First-principles data

formula	symmetry	theory	screening parameter μ [Å⁻¹]
Ca2Y2Te5	R-3m	a fit to the RPA's screening (on r2SCAN's bands)	1.18
NaCaIBr2	C2/m, no. 12	a fit to the RPA's screening (on r2SCAN's bands)	1.16